DFT results

Calculations on CuNiCo4 [F-43m] with MACE-MPA-0 (machine-learned potential) yield a cell volume V (Z = 4) of 282.3 Å³.

Calculations on rocksalt PdH with DFT (r2SCAN) yield a unit-cell volume of 68.96 Å³ and a number of atoms in the cell of 8.

Calculations on Li3As [P63/mmc] with DFT (PBEsol) yield a volume of the unit cell (Z = 2) of 127.9 Å³.

With PET-OMAD-S (machine-learned potential), we obtain for Hf7V [P-6m2] a cell volume of 165.4 Å³, a number of formula units Z of 1 and a volume per atom of 20.68 Å³.

Calculations on MgGa2SiN4 [Pmm2] with DFT (r2SCAN) yield a volume of the conventional unit cell (8 atoms) of 88.60 Å³.

With MACE-MPA-0+D3(BJ) (machine-learned potential), we obtain for ordered GaTe0.5Se0.5 [R3m] a cell volume V (hexagonal axes, 12 atoms) of 323.5 Å³.

With PBE+D3(BJ), we obtain for Ag2ZnSiSe4 [P-3m1] a cell volume (8 atoms) of 178.2 Å³.

With DFT (r2SCAN), we obtain for Ba2Sr3Pd [Immm] a conventional cell volume (Z = 2) of 612.8 Å³.